Task: estimate the DFT (r2SCAN) result for ZnCuKF6 (#74).
Answer: calculated E_g^dir 0.91 eV

Q: What does DFT (r2SCAN) give for TiFeCoGe (F-43m) (on the lattice of CrFeCoGe)?
A: The compression modulus is 265 GPa.

Task: estimate the DFT (r2SCAN) result for Hf5Sc (#189).
Answer: compression modulus 100 GPa

Task: estimate the DFT (r2SCAN) result for bcc Ta.
Answer: CIE L* 68, a* coordinate in CIELAB color space 15, b* value -3 and CIELAB chroma C* 15

Task: estimate the PET-MAD-S 1.6 (machine-learned potential) result for A15 SnV3 (#223) (-3.6% strain along [111], no Poisson relaxation).
Answer: E_strained − E_unstrained 14.43 meV atom⁻¹ and stress along the uniaxial loading direction (positive for tension) -8.899 GPa

Q: What does r²SCAN+rVV10 give for Tc(CO)3(OH)·H2O (#82)?
A: The electric field gradient (EFG) V_zz at technetium nuclei is 1.62 ×10²¹ V/m², the (V_xx − V_yy)/V_zz at the Tc site is 0.92, the Tc quadrupolar coupling constant C_Q (absolute value) is 5.06 MHz and the highest nuclear quadrupole resonance frequency of technetium is 0.782 MHz.

Q: What does DFT (r2SCAN) give for BiAg3S3 (#161)?
A: The average volume per atom is 22.8 Å3/atom.

Task: estimate the DFT (r2SCAN) result for ZrBiO4 (#2).
Answer: E_above_hull 44 meV atom⁻¹, atomisation energy per atom 5.60 eV per atom, mass per unit volume 7.60 g/cm³ and heat of formation with spin-orbit effects included -2.294 eV per atom